DFT results

According to DFT (r2SCAN), ScCuGe (space group #189) has a Cv (T = 50 K) of 17.1 J/(mol K), a Cv (T = 100 K) of 44.7 J/(mol K), a Cv (T = 200 K) of 64.8 J/(mol K), a Cv (T = 298 K) of 69.9 J/(mol K), a Cv (T = 600 K) of 73.5 J/(mol K) and a Cv (T = 1000 K) of 74.4 J/(mol K).
According to r²SCAN+U, SrVO(PO₄) (space group #15) has a Cv (T = 50 K) of 19.2 J/(mol K), a Cv (T = 100 K) of 56.8 J/(mol K), a Cv (T = 200 K) of 109.6 J/(mol K), a Cv (T = 298 K) of 139.2 J/(mol K), a Cv (T = 600 K) of 177.6 J/(mol K) and a Cv (T = 1000 K) of 190.4 J/(mol K).
According to r²SCAN+rVV10, InSn₂Se₄ (space group #122) has a Cv (T = 50 K) of 88.9 J/(mol K), a Cv (T = 100 K) of 140.0 J/(mol K), a Cv (T = 200 K) of 164.5 J/(mol K), a Cv (T = 298 K) of 170.1 J/(mol K), a Cv (T = 600 K) of 173.6 J/(mol K) and a Cv (T = 1000 K) of 174.3 J/(mol K).
At the DFT (r2SCAN) level, Na₃Al(HPO₄)(PO₄)(OH) (space group #12) shows a Cv (T = 50 K) of 39 J/(mol K), a Cv (T = 100 K) of 107 J/(mol K), a Cv (T = 200 K) of 207 J/(mol K), a Cv (T = 298 K) of 267 J/(mol K), a Cv (T = 600 K) of 354 J/(mol K) and a Cv (T = 1000 K) of 388 J/(mol K).
At the DFT (r2SCAN) level, AlAsTe (space group Pca21) shows a Cv (T = 50 K) of 21.6 J/(mol K), a Cv (T = 100 K) of 45.9 J/(mol K), a Cv (T = 200 K) of 64.5 J/(mol K), a Cv (T = 298 K) of 69.9 J/(mol K), a Cv (T = 600 K) of 73.5 J/(mol K) and a Cv (T = 1000 K) of 74.4 J/(mol K).
At the r²SCAN+U level, FeScF₆ (space group #148) shows a Cv (T = 50 K) of 30.4 J/(mol K), a Cv (T = 100 K) of 80.8 J/(mol K), a Cv (T = 200 K) of 140.0 J/(mol K), a Cv (T = 298 K) of 166.4 J/(mol K), a Cv (T = 600 K) of 189.6 J/(mol K) and a Cv (T = 1000 K) of 196.0 J/(mol K).
At the DFT (r2SCAN) level, AuCrS₄ (space group #10) shows a Cv (T = 50 K) of 26.4 J/(mol K), a Cv (T = 100 K) of 67.2 J/(mol K), a Cv (T = 200 K) of 115.2 J/(mol K), a Cv (T = 298 K) of 132.0 J/(mol K), a Cv (T = 600 K) of 144.6 J/(mol K) and a Cv (T = 1000 K) of 148.2 J/(mol K).
At the r²SCAN+rVV10 level, MoTeSe (space group #160) shows a Cv (T = 50 K) of 18.9 J/(mol K), a Cv (T = 100 K) of 44.7 J/(mol K), a Cv (T = 200 K) of 64.2 J/(mol K), a Cv (T = 298 K) of 69.6 J/(mol K), a Cv (T = 600 K) of 73.5 J/(mol K) and a Cv (T = 1000 K) of 74.4 J/(mol K).
At the DFT (r2SCAN) level, dipotassium oxalate (K2C2O4) (space group #55) shows a Cv (T = 50 K) of 41.6 J/(mol K), a Cv (T = 100 K) of 83.2 J/(mol K), a Cv (T = 200 K) of 116.8 J/(mol K), a Cv (T = 298 K) of 135.2 J/(mol K), a Cv (T = 600 K) of 168.0 J/(mol K) and a Cv (T = 1000 K) of 184.8 J/(mol K).
According to DFT (r2SCAN), NaCdVO₄ (space group #63) has a Cv (T = 50 K) of 30.8 J/(mol K), a Cv (T = 100 K) of 70.7 J/(mol K), a Cv (T = 200 K) of 114.8 J/(mol K), a Cv (T = 298 K) of 135.8 J/(mol K), a Cv (T = 600 K) of 161.0 J/(mol K) and a Cv (T = 1000 K) of 169.4 J/(mol K).
According to DFT (r2SCAN), Li(O2)4 (space group R-3m) has a Cv (T = 50 K) of 54.0 J/(mol K), a Cv (T = 100 K) of 117.0 J/(mol K), a Cv (T = 200 K) of 164.7 J/(mol K), a Cv (T = 298 K) of 180.0 J/(mol K), a Cv (T = 600 K) of 201.6 J/(mol K) and a Cv (T = 1000 K) of 214.2 J/(mol K).
At the r²SCAN+rVV10 level, ordered YInSe₀.₅S₁.₅ (space group #156) shows a Cv (T = 50 K) of 39.6 J/(mol K), a Cv (T = 100 K) of 69.2 J/(mol K), a Cv (T = 200 K) of 89.6 J/(mol K), a Cv (T = 298 K) of 94.8 J/(mol K), a Cv (T = 600 K) of 98.4 J/(mol K) and a Cv (T = 1000 K) of 99.2 J/(mol K).
According to DFT (r2SCAN), SrIrGe₃ (space group #107) has a Cv (T = 50 K) of 45.0 J/(mol K), a Cv (T = 100 K) of 89.0 J/(mol K), a Cv (T = 200 K) of 113.5 J/(mol K), a Cv (T = 298 K) of 119.5 J/(mol K), a Cv (T = 600 K) of 123.5 J/(mol K) and a Cv (T = 1000 K) of 124.0 J/(mol K).
According to r²SCAN+rVV10, HgCd2Se3 (space group Cc) has a Cv (T = 50 K) of 71.4 J/(mol K), a Cv (T = 100 K) of 114.6 J/(mol K), a Cv (T = 200 K) of 139.2 J/(mol K), a Cv (T = 298 K) of 144.6 J/(mol K), a Cv (T = 600 K) of 148.2 J/(mol K) and a Cv (T = 1000 K) of 149.4 J/(mol K).
According to r²SCAN+rVV10, cadmium(II) chloride (CdCl2) (space group #166) has a Cv (T = 50 K) of 25.8 J/(mol K), a Cv (T = 100 K) of 50.7 J/(mol K), a Cv (T = 200 K) of 66.9 J/(mol K), a Cv (T = 298 K) of 71.1 J/(mol K), a Cv (T = 600 K) of 73.8 J/(mol K) and a Cv (T = 1000 K) of 74.4 J/(mol K). In the lab, it shows a heat capacity of 74.7 J/(mol K) (hexagonal).
At the r²SCAN+rVV10 level, C6H3Li2N3O7 (space group P21) shows a Cv (T = 50 K) of 57 J/(mol K), a Cv (T = 100 K) of 111 J/(mol K), a Cv (T = 200 K) of 193 J/(mol K), a Cv (T = 298 K) of 254 J/(mol K), a Cv (T = 600 K) of 380 J/(mol K) and a Cv (T = 1000 K) of 452 J/(mol K).